Simulation summary

Compound  Symmetry  Case  Method  Result  lab value
AgCaSi2Zn  I-4m2  -  PET-OMat-S (machine-learned potential)  softest optical mode frequency at q = 0 (negative if unstable) 88.54 1/cm  -
Ge3Pb  P-4m2  keeping the SnGe3 lattice  PET-OMat-S (machine-learned potential)  softest optical mode frequency at q = 0 (negative if unstable) 31.21 1/cm  -
AlAs3Ga7N5  P3m1  -4.5% biaxial strain in (0001), no Poisson relaxation  GGA-PBEsol  softest optical mode frequency at q = 0 (negative if unstable) -33.69 1/cm  -
FeTa5  P4/mmm  -1.2% (100) biaxial strain  PET-OMat-S (machine-learned potential)  softest optical mode frequency at q = 0 (negative if unstable) 53.63 1/cm  -
rhombohedral BaO3Ti  R3m  -1.6% (11-20) biaxial strain  r2SCAN meta-GGA  softest optical mode frequency at q = 0 (negative if unstable) 147.8 1/cm; average ε_∞ 5.477; polarization-averaged long-wavelength refractive index 2.340  unstrained BaO3Ti (P4mm): electronic permittivity = 5.8 (from n squared); unstrained BaO3Ti (perovskite): refractive index = 2.4 (single crystal, n0)
Cu4Ni  I4/m  +2.4% (001) biaxial strain  PET-OMAD-S (machine-learned potential)  softest optical mode frequency at q = 0 (negative if unstable) 161.0 1/cm  -
chalcopyrite As2BeGe  -  -  r2SCAN meta-GGA  softest optical mode frequency at q = 0 (negative if unstable) 106.2 1/cm; directionally averaged lattice thermal conductivity κ_L at 300 K 44.74 W/(m K); phonon thermal conductivity κ_ph in the plane normal to c at 300 K 44.35 W/(m K); lattice thermal conductivity parallel to c (300 K) 45.51 W/(m K); average lattice thermal conductivity of the isotopically pure crystal at 300 K 47.50 W/(m K)  -
InN8ScY6  C2/m  -  SevenNet-0 (machine-learned potential)  softest optical mode frequency at q = 0 (negative if unstable) 87.56 1/cm  -
hcp Ru  P63/mmc  +1.5% uniaxial strain along [11-20]  PET-OMAD-S (machine-learned potential)  softest optical mode frequency at q = 0 (negative if unstable) 208.3 1/cm  -
BaSrCa2P2O  I4mm  +1% uniaxial strain along [001]  GGA-PBEsol  softest optical mode frequency at q = 0 (negative if unstable) 80.19 1/cm  -
LaPdSn  P-6m2  -  HSE06 hybrid DFT  softest optical mode frequency at q = 0 (negative if unstable) 90.81 1/cm  -
InGaAl3N5  R3m  -  GGA-PBEsol  softest optical mode frequency at q = 0 (negative if unstable) 72.50 1/cm  -
ordered AlP0.5As0.5  R-3m  -  DFT-LDA  softest optical mode frequency at q = 0 (negative if unstable) 86.38 1/cm  -
Ag3CuTi2  P-6m2  -1.5% (11-20) biaxial strain  SevenNet-l3i5 (machine-learned potential)  softest optical mode frequency at q = 0 (negative if unstable) -48.31 1/cm  -
CaO4W  I41/a  shear strain of +0.75% between the [001] and [110] directions  r2SCAN meta-GGA  softest optical mode frequency at q = 0 (negative if unstable) 84.80 1/cm; average ε_∞ 3.606; polarization-averaged long-wavelength refractive index 1.899  unstrained CaO4W (I41/a): refractive index = 1.92 (at 430 nm); unstrained CaO4W (scheelite, I41/a): electronic permittivity = 3.65 (in the basal plane)
WN2  Fd-3m  -  HSE06 hybrid DFT  softest optical mode frequency at q = 0 (negative if unstable) 78.96 1/cm  -